Computed values

r²SCAN shifted to the HSE06 gap predicts that PbAlO(AsO4) (C2/c) has a refractive index at 589 nm (at 26° from a) of 1.98, a refractive index at 589 nm (at 49° from c) of 2.02 and a refractive index at 589 nm (along b) of 2.04.
DFT-r2SCAN predicts that the francium gold hydride FrAuH3 (I4/mmm) has a bulk modulus of 14 GPa.
DFT-r2SCAN predicts that a defect pair of a missing Si atom and an O-on-N antisite in sinoite (disilicon dinitride oxide) (remark: O_N–v_Si can rearrange into a lower defect; v_Si(-3) may not be converged; v_Si can rearrange into a lower defect) has a binding energy (positive if they attract) (O_N(+1) + v_Si(-3) → O_N–v_Si(-2)) of 4.33 eV.
DFT-r2SCAN predicts that a neutral missing O atom in pyrochlore scandium pyrosilicate (site 48f at 0.43 0.12 0.12, O-rich) has a formation energy of 6.83 eV.
DFT-r2SCAN gives La4ZnGa3 intermetallic (I4/mmm) an electrons per atom (filled shells, La 5d) of 2.3, a band centre from the Fermi level (filled shells, La 5d) of -1.77 eV, an electrons per atom (filled shells, La 4f) of 0.2, a band centre from the Fermi level (filled shells, La 4f) of -0.90 eV, an electrons per atom (filled shells, Zn 3d) of 9.9 and a band centre from the Fermi level (filled shells, Zn 3d) of -7.19 eV.
r²SCAN+rVV10 predicts that Bi3Te2Cl10 (P-1) has a hole density of states mass of 5.3 m_e, an effective density of valence states at 300 K of 3e+20 per cm³ and a distance to the next valence band of 0.21 eV.
DFT-r2SCAN predicts that a defect pair of a Ti-on-Si substitution and a Ga-on-Si substitution in 4H-carborundum has a lowest energy found relative to the nearest pair (charge -1, 4.36 Å apart) of 0.04 eV.
r²SCAN+rVV10 gives AsPO4 (Pnma) an electron mass (along a) of 0.83 m_e, an electron mass (along b) of 1.1 m_e and an electron mass (along c) of 4.2 m_e.